Calculated properties

Formula	Symmetry	Case	Method	Remark	Result
AgBr₃Mg	#162	-	r2SCAN+rVV10	-	volume 26.4 Å³ per atom
CdBe2S3	Fdd2	gap: G0W0	the Bethe-Salpeter equation (on r2SCAN's bands)	-	binding energy of the lowest singlet exciton by the Bethe-Salpeter equation 0.183 eV; separation of the lowest singlet from the first that isn't dark 183 meV; height of the lowest singlet exciton above the lowest triplet 5.6 meV
MoZr₂	#12	-	r²SCAN	-	density 7.53 g/cm³
huntite-type yttrium gallium borate	-	-	r²SCAN	signs depend on the cell's orientation	electrons' part of the Pockels coefficient (r11) -0.70 pm/V; electrons' part of the Pockels coefficient (r41) 0.00 pm/V
FeV₂W(110) surface	#225	8.3 Å thin film	HSE12	doubtful	work function 4.78 eV
O₆RhSrTe(0001) surface	#163	terminated by a half layer of Sr, with 3 O beneath, from the bulk band edges	r²SCAN	-	surface ionization energy 3.50 eV
L12 Fe3Al	Pm-3m	-	r²SCAN	-	electrons per atom (filled shells, Fe 3d) 6.8; band centre from the Fermi level (filled shells, Fe 3d) -2.65 eV; electrons per atom (filled shells, Al 3p) 2.6; band centre from the Fermi level (filled shells, Al 3p) -3.96 eV
Pb3Mo on amorphous Al2O3	-	-	r²SCAN	a learned potential made the glass; this method failed a lab check: effective work function on HfO₂	effective work function 4.06 eV
Ba₄MgN₆Si₂	#70	-	r²SCAN	-	electron density of states mass 1.6 m_e; effective density of conduction states at 300 K 4.9e+19 per cm³; distance to the next conduction band 0.32 eV; hole mass 2.1 m_e; hole density of states mass 5.7 m_e; effective density of valence states at 300 K 3.4e+20 per cm³
crystalline Ir₃Al in contact with HfSiO₄	-	-	r²SCAN	a learned potential made the glass; this method failed its lab check	effective work function 4.976 eV
wolframite indium orthoniobate	-	Oᵢ center	r2SCAN with HSE06 band edges	further charges may be stable	unpaired electrons (charge +2) 0.00; unpaired electrons (charge +1) 1; unpaired electrons (charge 0) 0.00; unpaired electrons (charge -2) 0.00
B₄NbTi	#51	periodic 2/2 multilayer	SevenNet-l3i5 (machine-learned potential)	-	volume 9.0 Å³ per atom
CoPt₄	#139	V_{Co}⁰ center	r²SCAN	-	change of the net moment by a vacancy -2.6 μB
GaInO₆Sc₂	#164	-	SG4	-	hole mass (harmonic mean over directions) 0.683 m_e; shear modulus (Hill average) 43.35 GPa; Young's modulus (Hill average) 119.7 GPa; elastic constant C11 248.1 GPa; elastic constant C12 208.7 GPa
rutile-type manganous fluoride	-	-	PBE+D3	D3 may have made this false; in its own antiferromagnetic order	net moment 0.00 μB per atom
hexagonal caesium manganese fluoride	#194	-	r2SCAN+U	-	gap slope with pressure 45.1 meV/GPa; calculated gap slope with log volume -2.52 eV; calculated least direct gap slope with log volume -2.53 eV; log moment slope with log volume 0.06; hydrostatic bulk modulus 55.8 GPa